Calculated properties

| compound | symmetry | theory | result | experimental value |
|---|---|---|---|---|
| Ru₃CaSr₅H₁₈ | P3m1 | DFT-r2SCAN | shear modulus 36 GPa; Young's modulus 87 GPa | - |
| BiSeI | Pnma | r²SCAN+rVV10 | shear modulus 9.8 GPa; Young's modulus 25.3 GPa; Poisson ratio 0.30; density 6.95 g/cm³; hydrostatic bulk modulus 19.9 GPa; universal anisotropy index 1.3 | density 7.16 g/cm³ (298 K, X-ray) |
| CsOsH2Br8 | P-1 | r²SCAN+rVV10 | shear modulus 7.3 GPa; Young's modulus 18.3 GPa; Poisson ratio 0.25; density 4.76 g/cm³; hydrostatic bulk modulus 12.1 GPa; universal anisotropy index 0.89 | - |
| Cu₂TlCsO₂ | Pmmn | r²SCAN+U | shear modulus 8 GPa; Young's modulus 21 GPa | - |
| AuNiNbTi | P4mm | DFT-r2SCAN | shear modulus 74.7 GPa; Young's modulus 197 GPa; Poisson ratio 0.32; density 10.6 g/cm³; hydrostatic bulk modulus 180 GPa; universal anisotropy index 0.44 | - |
| Ti4Al3 | P6/mmm | r²SCAN+rVV10 | shear modulus 104 GPa; Young's modulus 244 GPa | - |
| CoCa₂F₆ | P2₁/c | r²SCAN+U | shear modulus 23.7 GPa; Young's modulus 59.1 GPa; Poisson ratio 0.25; density 3.40 g/cm³; hydrostatic bulk modulus 33.7 GPa; universal anisotropy index 1.6 | - |
| SiPF | P3m1 | r²SCAN+rVV10 | shear modulus 22.5 GPa; Young's modulus 54.8 GPa; Poisson ratio 0.22; density 2.26 g/cm³; hydrostatic bulk modulus 20.6 GPa; universal anisotropy index 9.5 | - |
| V6W5Cr | Immm | DFT-r2SCAN | shear modulus 74.5 GPa; Young's modulus 201 GPa; Poisson ratio 0.35; density 12.5 g/cm³; hydrostatic bulk modulus 223 GPa; universal anisotropy index 0.51 | - |
| Y4RuBi | C2/c | DFT-r2SCAN | shear modulus 16.2 GPa; Young's modulus 43.8 GPa; Poisson ratio 0.35; density 6.42 g/cm³; hydrostatic bulk modulus 47.0 GPa; universal anisotropy index 4.9 | - |
| InBiS₂ | C2/m | r²SCAN+rVV10 | shear modulus 14.5 GPa; Young's modulus 39.7 GPa; Poisson ratio 0.36; density 6.05 g/cm³; hydrostatic bulk modulus 45.4 GPa; universal anisotropy index 13 | - |
| TiIr2 | Cmmm | DFT-r2SCAN | shear modulus 141 GPa; Young's modulus 364 GPa; Poisson ratio 0.29; density 16.5 g/cm³; hydrostatic bulk modulus 287 GPa; universal anisotropy index 0.56 | - |
| BiPr₂N | P4/nmm | r²SCAN+rVV10 | shear modulus 24.2 GPa; Young's modulus 64.9 GPa; Poisson ratio 0.34; density 7.88 g/cm³; hydrostatic bulk modulus 66.3 GPa; universal anisotropy index 5.1 | - |
| AlCoLa | C2/m | DFT-r2SCAN | shear modulus 32.4 GPa; Young's modulus 82.1 GPa; Poisson ratio 0.27; density 6.18 g/cm³; hydrostatic bulk modulus 53.4 GPa; universal anisotropy index 4.7 | - |
| GaMg₂Ca₈ | C2/m | DFT-r2SCAN | shear modulus 10.6 GPa; Young's modulus 27.5 GPa; Poisson ratio 0.30; density 1.88 g/cm³; hydrostatic bulk modulus 22.5 GPa; universal anisotropy index 0.81 | - |
| MgCa₃Si₂O₈ | Pmc2₁ | r²SCAN+U | shear modulus 54 GPa; Young's modulus 137 GPa | - |